Q: What does r²SCAN give for Zn8Cu2Ir [Immm, #71]?
A: The heat of formation is -0.14 eV/atom.

Q: What does r²SCAN give for Al7Fe5La [Imm2, #44]?
A: The heat of formation is -0.30 eV/atom.

Q: What does r2SCAN0 give for AlScO3 perovskite [Pnma, #62]?
A: The heat of formation is -3.66 eV/atom.

Task: estimate the r2SCAN+rVV10 result for Cu2NiWS5 [I-42m].
Answer: heat of formation -0.48 eV/atom

Q: What does PET-OMAD-S (machine-learned potential) give for GaZn2CuS4 [I-4, #82]?
A: The heat of formation is -0.72 eV/atom.

Task: estimate the r²SCAN result for Sr2NiAu3Sn4 [P-4m2].
Answer: heat of formation -0.52 eV/atom

Q: What does r²SCAN give for Pt4PdFe [P4/mmm, #123]?
A: The heat of formation is -0.16 eV/atom.

Task: estimate the r2SCAN+U result for Rb2Co(SeO4)2·6H2O [P21/c, #14].
Answer: heat of formation -1.22 eV/atom

Q: What does mBEEF give for NbGaO4 [Pnc2, #30]?
A: The heat of formation is -2.55 eV/atom.

Q: What does r²SCAN give for PtHfSi [Pnma, #62]?
A: The heat of formation is -1.17 eV/atom.

Q: What does GGA-PBEsol give for SnSr2S3F2 [Pnma, #62]?
A: The heat of formation is -2.21 eV/atom.

Q: What does r²SCAN give for Pd9CrSb2 [P4/mmm, #123]?
A: The heat of formation is -0.30 eV/atom.